DFT results

Zn4Mg2Se4TeS (#8) was studied in PBEsol, where its hole effective mass (harmonic mean over directions) equals 0.332 m_e, its G_VRH equals 22.16 GPa, its Hill Young's modulus E_H equals 58.92 GPa, its maximum zone-centre vibrational frequency of the computational cell equals 336.7 cm-1, its median photon energy of the optical transitions equals 5.259 eV and its mixing energy relative to MgZn2Se2Te and MgZn2Se2S in the Imm2 structure equals 8.625 meV per atom.

Within r2SCAN+rVV10, YH2Br (#164) is found to have a calculated bandgap energy of 1.93 eV.

Within r²SCAN, ScCoTe (#216) is found to have an energy above the convex hull of 148 meV per atom, an atomization energy per atom of 4.45 eV per atom, a density ρ of 7.05 g cm⁻³ and a heat of formation with spin-orbit effects included of -0.764 eV per atom.

NbRhTe2 (P21/c) was studied in r2SCAN+rVV10, where its resistivity–mean free path product along the worst axis equals 153 ×10⁻¹⁶ Ω m².

BiScS3 (Pnma) was studied in rev-vdW-DF2, where its E_f equals -1.21 eV per atom.

Within r2SCAN+SOC, ZrAg3TlSe4 (#215) is found to have a split-off energy Δ_so of 0.051 eV, a SOC-induced valence-band spin splitting of 0.00 meV, a conduction-electron spin splitting of 18 meV and a conduction-band spin-splitting coefficient α of 0.31 eV Å.

Within r2SCAN+SOC, Bi2Co2NbSc (#31) (remark: The undoped crystal's own electrons and holes change the coefficient by 10 μV/K or more up to 10¹⁹ per cm³ at 900 K, and the second set's often at heavier doping and lower temperature too. Those values hang on the gap, and on giving electrons and holes the same relaxation time. HSE06 gives these bands a gap of 1.01 eV) is found to have a relaxation-time-normalized electrical conductivity of the undoped crystal parallel to the a axis at 600 K of 0.0042 ×10¹⁸ per Ω m s, a relaxation-time-normalized electrical conductivity of the undoped crystal parallel to the a axis at 900 K of 0.11 ×10¹⁸ per Ω m s, an undoped electrical conductivity over relaxation time along the b axis at 600 K of 0.00094 ×10¹⁸ per Ω m s, an undoped electrical conductivity over relaxation time along the b axis at 900 K of 0.030 ×10¹⁸ per Ω m s, a σ_c/τ (undoped, 600 K) of 0.0026 ×10¹⁸ per Ω m s and a σ_c/τ (undoped, 900 K) of 0.074 ×10¹⁸ per Ω m s.

B1 CsF was studied in HSEsol, where its shear modulus of a randomly oriented polycrystal equals 11.0 GPa, its Young's modulus of a randomly oriented polycrystal equals 29.1 GPa, its polycrystalline Poisson's ratio ν equals 0.317, its C11 equals 50.4 GPa, its C12 equals 14.4 GPa and its C13 equals 14.4 GPa. Experiment gives it a shear modulus of 9.61 GPa (NaCl structure, polycrystal, 298 K, Voigt-Reuss-Hill average of single-crystal constants, from single-crystal elastic constants), a Young's modulus of 25.41 GPa (NaCl structure, polycrystal, 298 K, Voigt-Reuss-Hill average of single-crystal constants, from single-crystal elastic constants), a Poisson's ratio of 0.323 (NaCl structure, polycrystal, 298 K, Voigt-Reuss-Hill average of single-crystal constants, from single-crystal elastic constants), a C11 of 44.06 GPa (NaCl structure) and a C12 of 13.8 GPa (NaCl structure).

MnSr2N3 (#64) was studied in r²SCAN, where its Mn 3d orbital occupancy per atom equals 5.1, its mean energy of the filled manganese 3d states measured from the valence band edge equals -4.00 eV, its N 2p orbital occupancy per atom equals 4.4 and its mean energy of the filled nitrogen 2p states measured from the valence band edge equals -3.23 eV.

TlAgPtH6 (#149) was studied in r²SCAN, where its energy separation ΔE to the next valence band equals 0.28 eV.

Co4Nb2Si3 (#164) (lattice parameters set to Nb2Co4Al3 values) was studied in BEEF-vdW, where its magnetization M equals 0.44 Bohr magnetons per atom.

Cs2Zr(IO3)6 (R-3) was studied in r²SCAN (remark: without LO-TO splitting), where its top zone-centre optical mode equals 866 cm-1.

Within HSE06, LiGdCu2P2 (P-3m1) is found to have a calculated bandgap energy of 0.00 eV.

Within r²SCAN, ZnCu2GeSe2S2 (#31) is found to have a shear modulus of 33.5 GPa, a modulus of elasticity of 87.3 GPa, a Poisson's ratio of 0.30, a density ρ of 5.03 g cm⁻³, a bulk modulus of 73.6 GPa and a universal anisotropy index (5G_V/G_R + K_V/K_R − 6) of 0.29.

In2ZnTe2Se2 (#1) was studied in r2SCAN+rVV10, where its electron effective mass at 6° from [01−1] equals 0.12 m_e, its electron mass 13° off the a-axis equals 0.14 m_e and its electron effective mass at 21° from [111] equals 0.19 m_e.

CrBaS2 (#129) was studied in r²SCAN, where its maximum spin polarization of the current over all directions equals 0.00 %, its max. AM spin splitting equals 0.00 eV and its average altermagnetic spin splitting equals 0.000 eV.

Within r2SCAN, against HSE06's band edges, the H interstitial in TlAt (#225) is found to have a donor CTL below the CB minimum of 1.19 eV, an acceptor level above the VBM of 1.02 eV, an energy separation between the deepest defect level and the nearest band edge of 1.02 eV and a ΔE_form(H_i, q = +1) at the VBM of 1.19 eV.

A (10-11) slab of Co2Fe2Mn3 (#166) (10.5 Å thick film) was studied in PBEsol (remark: doubtful), where its near-Fermi-level density of states (DOS, window half-width ≈ 0.2 eV) equals 1.304 states/eV per atom, its spin polarisation in the vicinity of the Fermi level equals -7.34 % and its largest atomic spin magnetic moment equals 2.846 μB.

GaCs3P2 (#14) was studied in r2SCAN+rVV10 shifted to the HSE06 gap, where its refractive index at 589 nm in a direction 10° from the a axis equals 2.40, its refractive index n_b at 589 nm equals 2.90 and its refractive index n for 589 nm light polarised at 19° to the c axis equals 3.07.

Within r2SCAN+rVV10 with HSE06 band edges, a Li-for-Mg substitution in Mg2Na14Te9 (#147) (remark: further charges may be stable) is found to have an unpaired-electron count n_unp at a net charge of 0 of 1 and an unpaired-electron count n_unp at a net charge of -1 of 0.00.

cubic MoF6 was studied in r2SCAN+rVV10, where its mean atoms-in-molecules (AIM) basin volume for Mo equals 7.9 Å3 and its mean atoms-in-molecules (AIM) basin volume for F equals 16.6 Å3.

Within r2SCAN+U, Sr3Fe2TcO9 (C2/m) is found to have a first-neighbor distance r(Tc–O) of 1.89 angstrom, a first-neighbor distance r(Fe–O) of 1.90 angstrom and a first-neighbor distance r(Sr–O) of 2.55 angstrom.

CaMg3O4 (Pmmm) (at 300 K) was studied in r²SCAN, where its median mean free path of heat carriers equals 32 nm, its median group velocity of heat-carrying phonons equals 5.3 km s⁻¹ and its median heat-carrier lifetime equals 4.9 ps.

Within r2SCAN+rVV10, a (101) slab of MgCs2Cl4 (#62) (terminated by a half layer of Cl, with a half layer of Cl and CsMg beneath, from the bulk band edges) is found to have a surface ionization potential of 7.58 eV.

La3Ga2Ge4 (C2/m) was studied in r²SCAN, where its V/N equals 23.8 A^3/atom.

Rh6Nb5Ti (#71) was studied in r²SCAN, where its unscreened Drude plasma energy equals 3.04 eV, its smallest principal value of unscreened ħω_p equals 2.43 eV, its lowest plasmon frequency equals 10.28 eV, its localized surface plasmon resonance quality factor −ε_1/ε_2 at 633 nm equals 0.03, its solar absorptance α_s (opaque) equals 38 % and its VLT (10 nm film) equals 18 %.

Within r2SCAN+rVV10, C (#166) (remark: has imaginary modes; without LO-TO splitting) is found to have a top zone-centre optical mode of 1593 cm-1. As measured, C (diamond, Fd-3m) has a highest zone-centre phonon of 1332 cm⁻¹ (single crystal, T2g, Raman).

Within r2SCAN+rVV10, TbO2H2Cl (#11) (remark: 4f levels left out) is found to have an energy above the convex hull of 0.0 meV per atom and a density ρ of 5.48 g cm⁻³.

Within HSE06, the (001) surface of CaAlSiN3 (P21) (ending in 2 N over AlSi, from the bulk band edges) is found to have a surface ionization potential of 7.69 eV.

Fe2Pt3Mn (C2/m) was studied in PBEsol (remark: not the ground state), where its min. optical phonon freq. at Γ (imag. as negative) equals 86.44 cm-1.

Within HSE06, SrCa2Sb2 (P-3m1) is found to have a calculated bandgap energy of 1.73 eV.

Cs2Al2O9P2 (#2) was studied in r²SCAN, where its energy above the convex hull equals 0.0 meV per atom, its atomization energy per atom equals 5.52 eV per atom and its density ρ equals 3.48 g cm⁻³. Measurements on Cs2Al2O9P2 (triclinic) find a density of 3.502 g/cm³ (single crystal, calculated from X-ray cell).